Reported measurements

formula & method & volume of the conventional unit cell \\
\hline
Fe3SnN (Pm-3m, 5 atoms per cell) & experiment & 59.32 Å³, or 11.86 Å³ per atom \\